Ba2 Cu1 Ir1 O6 (I4/m, no. 87), gap: own, wavelength: 248, period: 100, width: 30, height: 150
functional: r2SCAN, with independent particles
film's refractive index n at 248 nm: 2.04
film's extinction coefficient k at 248 nm: 1.01